{"compound": "RbCr4TiSe8", "space_group": "C2/m, no. 12", "method": "r²SCAN", "V/N [A^3/atom]": 22}
{"compound": "ZrPtS4", "space_group": "P2/m, no. 10", "system": "under uniaxial strain of -0.5% in the [001] direction", "method": "TASK", "conduction-band effective mass [m0]": 0.49}
{"compound": "BeAs2", "space_group": "P21/c, no. 14", "method": "r²SCAN", "mean on-site interatomic force constant (IFC) for Be [N/m]": 136, "mean on-site interatomic force constant (IFC) for As [N/m]": 190}
{"compound": "TiTaMo", "space_group": "P3m1, no. 156", "method": "r²SCAN", "Drude plasma energy ħΩ_p [eV]": 4.80, "rms Fermi velocity ⟨v_F²⟩^(1/2) [×10⁵ m/s]": 3.77, "product of electrical resistivity ρ and carrier mean free path λ [×10⁻¹⁶ Ω m²]": 8.91, "minimum plasma energy ħω_p [eV]": 4.26, "Drude plasma energy (maximum over directions) [eV]": 5.74, "resistivity–mean free path product along the best axis [×10⁻¹⁶ Ω m²]": 6.36}
{"compound": "Na3AgBr3I", "space_group": "Cm", "method": "r2SCAN+D3(BJ)-ATM", "remark": "doubtful", "m_h* (harmonic average over directions) [m0]": 3.236}
{"compound": "orthorhombic La2TiO5(001) covered by cubic potassium zinc fluoride (110), lattice match 2", "method": "r2SCAN+rVV10", "ideal work of separation [J m⁻²]": 1.14, "shortest interatomic distance across the interface [Å]": 1.95, "interfacial dipole [eV]": 1.59}
{"compound": "Nb8Pd", "space_group": "Fmmm, no. 69", "method": "r2SCAN+SOC", "computed E_g [eV]": 0.0}
{"compound": "PbY2O5", "space_group": "Pbam, no. 55", "method": "r²SCAN", "energy above the convex hull [meV/atom]": 25, "atomisation energy per atom [eV atom⁻¹]": 5.94, "D_calc [g cm⁻³]": 7.77, "formation energy with SOC [eV atom⁻¹]": -2.749}